r2SCAN+rVV10 run on BiInCs (P4/nmm, No. 129) finished: unit cell volume (Z = 2) = 251.2 Å³, volume per atom = 41.87 Å³
LDA run on MnSeTe (P3m1, No. 156) finished: unit cell volume = 61.09 Å³, number of atoms in the cell = 3
r2SCAN+SOC run on Sc3Au2Al2Zn2 (Cm) finished: unit cell volume = 321.8 Å³, number of atoms in the cell = 18
r2SCAN+SOC run on Rh2TiNb3 (P4mm, No. 99) finished: unit cell volume (Z = 1) = 98.29 Å³, volume per atom = 16.38 Å³
PBEsol run on half-Heusler BiPtY finished: unit cell volume = 294.3 Å³, number of formula units Z = 4
vdW-DF-cx run on BiNa2CsSe4 (I-42m, No. 121) finished: unit cell volume = 540.3 Å³, number of atoms in the cell = 16
PBEsol run on InScO3 (R3m) finished: unit cell volume (hexagonal axes) = 191.9 Å³, number of formula units Z = 3
r²SCAN run on Sc4Si3 (I-43d, No. 220) finished: unit cell volume = 549.2 Å³, number of atoms in the cell = 28, volume per atom = 19.61 Å³
r²SCAN run on PdV2S6 (P-31m) finished: unit cell volume = 173.2 Å³, number of atoms in the cell = 9
PBE+U run on MoOCl2 (C2/m, No. 12) finished: unit cell volume (Z = 4) = 387.0 Å³
HSE06 run on CdLaPO (R-3m, No. 166) finished: unit cell volume (hexagonal axes, Z = 6) = 487.9 Å³
r²SCAN run on GaPt3Mn (C2/c, No. 15) finished: unit cell volume (20 atoms) = 297.4 Å³
HSE06 run on BiCaNaO4 (Pnma, No. 62) finished: unit cell volume (Z = 4) = 378.6 Å³
PET-OMat-S (machine-learned potential) run on ordered Hf0.75Zr0.25N (Imm2, No. 44) finished: unit cell volume (16 atoms) = 189.3 Å³, volume per atom = 11.83 Å³
optB86b-vdW run on Cu2GeSb2S6 (P-42c) finished: unit cell volume = 1046 Å³, number of formula units Z = 4, volume per atom = 23.78 Å³
PBEsol run on FeYSi (P4/nmm, No. 129) finished: unit cell volume (Z = 2) = 102.8 Å³
optPBE-vdW run on Ni4Ir2TiHfGe4 (I4mm, No. 107) finished: unit cell volume = 345.4 Å³, number of formula units Z = 2
PET-MAD-S 1.6 (machine-learned potential) run on AlB2-type ZrB2 (P6/mmm) finished: unit cell volume (3 atoms) = 30.79 Å³, volume per atom = 10.26 Å³
LDA run on CuCdZr (P-6m2, No. 187) finished: unit cell volume = 49.96 Å³, number of formula units Z = 1
PBE+D3(BJ) run on cubic HfO2 finished: unit cell volume (12 atoms) = 130.5 Å³
PBEsol run on rock-salt ScSe finished: unit cell volume = 157.6 Å³, number of formula units Z = 4
PBE+D3(BJ) run on Sb2In2Se3Te3 (Pm, No. 6) finished: unit cell volume (20 atoms) = 590.2 Å³, volume per atom = 29.51 Å³
HSE06 run on SnCaSr (Pnma, No. 62) finished: unit cell volume = 423.1 Å³, number of atoms in the cell = 12
r²SCAN run on Ni12Ge4BTe7 (R3m) finished: unit cell volume (hexagonal axes, 72 atoms) = 1344 Å³